Simulation summary

compound; symmetry; case; theory; surface EA [eV]
RbAuSe; Cmcm; (100) surface, ending in RbAuSe over RbAuSe, from the bulk band edges; HSE06 hybrid DFT; 2.18
potassium scandium selenide KScSe₂; R3m, rhombohedral; (11-20) slab, 17.7 Å film; optB88-vdW; 3.05
barium palladium tungsten oxide BaPdWO₆; P312, trigonal; (11-20) slab, outermost layer O, subsurface O, from the bulk band edges; HSE06 hybrid DFT; 4.61
barium bismuth oxide BaBi₂O₆; P-31m, trigonal; (0001) slab, outermost layer half a layer of Ba, subsurface 3 O, from the bulk band edges; HSE06 hybrid DFT; 3.23
GdCu3Fe4O12; Im-3; (100) surface, ending in half a plane of O over half a plane of Fe, half a plane of O and 2 O, from the bulk band edges; HSE06 hybrid DFT; 4.90
(100)-oriented Cu₂CdSnSe₂S₂ surface; Fmm2, orthorhombic; outermost layer Cu₂Se₂, subsurface CdSnS₂, from the bulk band edges; HSE06 hybrid DFT; 5.31
calcium indium arsenide CaIn₂As₂; R-3m, rhombohedral; (0001) slab, outermost layer In, subsurface As, from the bulk band edges; HSE06 hybrid DFT; 3.68
bismuth manganese sulfide Bi₄MnS₇; C2/m, monoclinic; (010) slab, outermost layer Bi₄MnS₇, subsurface Bi₄MnS₇, from the bulk band edges; r2SCAN meta-GGA; 4.08